DFT results

hybrid DFT (HSE06) predicts that SrCuS2O6 (space group P21) has a conventional cell volume (Z = 8) of 1114 Å³.
MACE-MPA-0 (machine-learned potential) gives TiCuSn (space group P63mc) a unit-cell volume of 102.7 Å³, a number of atoms in the cell of 6 and a volume per atom of 17.12 Å³.